{"formula": "alpha-niobium(IV) oxide", "sg": "I41/a", "xc": "derived from G₀W₀@HSE06", "ΔE_g (G₀W₀ − HSE06) [eV]": 0.28}